* La8Sb4AsTe3 (R-3m): r2SCAN+rVV10 band centre from the Fermi level (filled shells, Sb 5p) -2.32 eV, electrons per atom (filled shells, As 4s) 1.5, band centre from the Fermi level (filled shells, As 4s) -10.48 eV, electrons per atom (filled shells, As 4p) 3.9, band centre from the Fermi level (filled shells, As 4p) -2.48 eV, electrons per atom (filled shells, Te 5s) 1.6